{"formula": "ScFeC", "sg": "Cmmm, orthorhombic", "xc": "r²SCAN", "atomic volume [A^3/atom]": 13}
{"formula": "Cu6Hf2TaAs6", "sg": "P-31m, trigonal", "case": "-3% (11-20) biaxial strain", "xc": "r²SCAN", "atomic volume [A^3/atom]": 16}
{"formula": "Mg2CdZnS4", "sg": "Cm", "xc": "PBEsol", "formation energy [eV per atom]": -1.1}
{"formula": "crystalline PtTc gate electrode on a-Al2O3, with 7 interfacial O atoms per nm²", "xc": "r²SCAN", "remark": "a learned potential made the glass", "vacuum work function of the electrode cleaved from the insulator [eV]": 6.029, "work per unit area to separate the interface without relaxation [J/m²]": 1.683}